Formula  Symmetry  Case  Method  Remark  Result  measured
Ir1 Si1 Ta1  F-43m  Al_{Si} center, 1 in 16  HSE06 hybrid DFT  -  calculated largest energy gap near the Fermi level 1.249 eV; calculated highest occupied to lowest unoccupied eigenvalue gap 0.000 eV  -
Al1 Cd1 La2  P4/mmm  -  r2SCAN meta-GGA  -  lowest zone-center optical phonon frequency (negative if imaginary) 77.31 cm-1  -
C1 Si1 Ta2  P63/mmc  -  r2SCAN meta-GGA  -  volume 13.8 Å^3/atom  -
HoPd2Ge  Pnma  -  r2SCAN meta-GGA  -  bulk modulus 131 GPa  -
Ag1 Ga1 La3  Cmcm  -  r2SCAN meta-GGA  -  orbital-resolved DOS at E_F for La 5d (eV⁻¹ per La atom) 1.02; orbital-resolved DOS at E_F for La 4f (eV⁻¹ per La atom) 0.10; orbital-resolved DOS at E_F for Ag 4d (eV⁻¹ per Ag atom) 0.083; orbital-resolved DOS at E_F for Ga 4s (eV⁻¹ per Ga atom) 0.023; orbital-resolved DOS at E_F for Ga 4p (eV⁻¹ per Ga atom) 0.48  -
La3BiO7  Cmcm  -  r2SCAN meta-GGA  -  first-neighbor distance r(Bi–O) 2.09 Å; first-neighbor distance r(La–O) 2.35 Å  -
CsRbReO4  I-4  -  r2SCAN+rVV10  -  highest spin moment in any atom-centred sphere 0.27 μ_B  -
cubic tin(II) telluride  -  +2% uniaxial strain along [110]  HISS+SOC  -  E(ε) − E(0) -0.892 meV per atom; applied uniaxial stress (σ > 0 for tension) 0.726 GPa  -
Bi1 Ca2 Li2 Sb1  P-6m2  -  HSE06 hybrid DFT  -  calculated E_gap 0.79 eV  -
Co7 Mn1  Im-3m  (321) surface plane  r2SCAN meta-GGA  -  E_surf 2.64 J/m2  -
Ga2 Ni2 Ti1  Pmmn  -  r2SCAN meta-GGA  -  L* (CIELAB colour) 76; CIELAB a* (+ red, − green) 0.00; b* -3; colour coordinate C* (CIELAB) 3  -
Cr1 O3 V1  P1  -  r2SCAN+U  -  electron effective mass in a direction tilted 2 degrees from the a axis 4.8 m₀; electron effective mass at 17° from the normal to the ac plane 18 m₀  -
As1 In5 N1 P3  R3m  -  PET-OMat-S (machine-learned potential)  -  formation energy -0.07 eV/atom  -
C5H2S4  P212121  -  r2SCAN+rVV10  -  average Bader volume of C 11.0 Å³; average Bader volume of H 6.0 Å³; average Bader volume of S 25.0 Å³  -
Sn1 Zn1  P63/mmc  -  r2SCAN meta-GGA  -  average partial charge on zinc by Bader partitioning -0.04 e; average partial charge on tin by Bader partitioning 0.04 e  -
As1 Na1 S3 Zn1  P21/m  -  HSE06 hybrid DFT  -  calculated E_gap 2.00 eV  -
Au1 Mg2 N1 Ni1  P4/mmm  -  r2SCAN meta-GGA  -  first-neighbor distance r(Ni–N) 1.83 Å; first-neighbor distance r(Mg–N) 2.17 Å; first-neighbor distance r(Mg–Au) 2.83 Å  -
Al1 Ga2 Sb3  I-4m2  -  r2SCAN+rVV10  -  V_zz(Ga) -0.27 ×10²¹ V/m²; η_Q(Ga) 0.98; magnitude of the Ga quadrupole coupling constant 1.10 MHz; highest Ga NQR frequency 0.632 MHz; V_zz(Al) -0.018 ×10²¹ V/m²; η_Q(Al) 0.00  -
bcc W(111)/BaF2(111)  -  -  r2SCAN+rVV10  this method failed a lab check: work of separation  work of separation 1.47 J/m2  -
C14H10BrNO2  Cc  -  r2SCAN+rVV10  -  first-neighbor distance r(H–N) 1.02 Å; first-neighbor distance r(C–H) 1.08 Å; first-neighbor distance r(C–O) 1.21 Å; first-neighbor distance r(C–C) 1.38 Å; first-neighbor distance r(C–N) 1.39 Å; first-neighbor distance r(C–Br) 1.90 Å  -
Ba2RhPt3Sb4  P-4m2  -  r2SCAN meta-GGA  -  Im ε_inter at ħω = 0.5 eV 34; Im ε_inter at ħω = 0.75 eV 27; Im ε_inter at ħω = 1 eV 27; Im ε_inter at ħω = 1.25 eV 25; Im ε_inter at ħω = 1.5 eV 18; Im ε_inter at ħω = 2 eV 11  -
Ag1 Mg1 O4 V1  I-4  -  MN15-L  -  CBM effective mass 0.87 m₀  -
ordered Hf0.5Zr0.5O2  Pc  (F_{O} + V_{Hf}) complex, an ordered alloy  r2SCAN meta-GGA  the host may rearrange around F_O–v_Hf(0); F_O–v_Hf can rearrange into a lower defect; the host may rearrange around v_Hf(-1); v_Hf can rearrange into a lower defect  complex binding energy for (F_{O}-V_{Hf})^0 formed from F_{O}^+1 + V_{Hf}^-1 (> 0 is attractive) 0.88 eV  -
titania (TiO2)  P21/m  -  r2SCAN meta-GGA  -  theoretical density 4.53 g cm⁻³; formation energy ΔE_cp relative to the most competing phases 65 meV per atom; E_coh 6.72 eV/atom  TiO2 (phase not stated): cohesive energy = 6.59 eV per atom (atomization enthalpy at 298 K, from measured heats, thermochemical cycle); TiO2 (rutile, P42/mnm): density = 4.23 g/cm³ (from specific gravity)